First-principles data

DFT-r2SCAN predicts that Zr2TaWC4 (R-3m) has a ρ of 10.53 g/cm3, an energy relative to competing phases of 67 meV per atom, a cohesive energy per atom of 7.90 eV/atom and a density of states at the Fermi level of 0.31 per eV per atom.
DFT-r2SCAN predicts that FeMn3Si4 (No. 146) has a ρ of 5.96 g/cm3, an energy relative to competing phases of 21 meV per atom, a cohesive energy per atom of 4.44 eV/atom and a density of states at the Fermi level of 0.29 per eV per atom.
DFT-r2SCAN predicts that Ni–Pd–P metallic glass (40 at.% Ni, 40 at.% Pd and 20 at.% P) (remark: a learned potential made the glass) has a mass density of 9.31 g/cm3.
DFT-r2SCAN predicts that Sr2Zn4Ga3Si (P-4m2) has a ρ of 5.63 g/cm3.
DFT-r2SCAN predicts that Al4Co2Mn (No. 166) has a ρ of 5.05 g/cm3, an energy relative to competing phases of 22 meV per atom, a cohesive energy per atom of 4.27 eV/atom and a density of states at the Fermi level of 0.33 per eV per atom.
r²SCAN+rVV10 predicts that Sr2PdC6H3 (No. 165) has a ρ of 4.09 g/cm3, a cohesive energy per atom of 5.28 eV/atom and a density of states at the Fermi level of 0.206 per eV per atom.
As measured, BBe2HO4 (orthorhombic, Pbca) has a density of 2.35 g/cm³. r²SCAN+rVV10 gives BBe2HO4 (No. 5) a ρ of 2.12 g/cm3 and a cohesive energy per atom of 5.99 eV/atom.
DFT-PBEsol predicts that Bi2PbZn (No. 123) has a ρ of 10.74 g/cm3, a mean nearest-neighbor separation of 3.200 Å, a cell parameter a of 3.816 Å, a c of 7.332 Å and an average nearest-neighbor distance around Zn (CN = 10) of 3.239 Å.
Experimentally, BiO10TaW2 (P-62m) has a density of 8300 kg/m³. DFT-r2SCAN gives BiO10TaW2 (No. 38) a ρ of 8.06 g/cm3.
r²SCAN+rVV10 gives amorphous hafnium silicon zirconium oxynitride (Si/(Hf+Si+Zr) = 0.37, Zr/(Hf+Si+Zr) = 0.26, N/(N+O) = 0.06) (remark: a learned potential made the glass) a mass density of 5.694 g/cm3, a Young's modulus E of 103.467 GPa, an average coordination number of the cations of 5.293, a mean bond length ⟨d⟩ of 1.976 Å and an energy of formation from the elements of -3.260 eV/atom.
DFT-r2SCAN predicts that C2Hf4Se (No. 166) has a ρ of 12 g/cm3.
r²SCAN+rVV10 predicts that a-La0.64Al0.27Zr0.09O1.545 (remark: a learned potential made the glass) has a mass density of 5.527 g/cm3, a Young's modulus E of 89.623 GPa, an average coordination number of the cations of 5.944, a mean bond length ⟨d⟩ of 2.312 Å and an energy of formation from the elements of -3.595 eV/atom.
r²SCAN+rVV10 gives O8ScY3 (No. 12) a ρ of 4.91 g/cm3 and a cohesive energy per atom of 6.53 eV/atom.
DFT-r2SCAN predicts that Co4CuC4 (P-3m1) has a ρ of 6.40 g/cm3, an energy relative to competing phases of 38 meV per atom, a cohesive energy per atom of 5.88 eV/atom and a density of states at the Fermi level of 0.35 per eV per atom.
DFT-r2SCAN predicts that B12HHf4LiMg2 (No. 160) has a ρ of 7.54 g/cm3 and a density of states at the Fermi level of 0.086 per eV per atom.
DFT-r2SCAN gives Ag2AsSe3 (No. 44) a ρ of 5.66 g/cm3, an energy relative to competing phases of 38 meV per atom, a cohesive energy per atom of 2.80 eV/atom and a density of states at the Fermi level of 0.47 per eV per atom.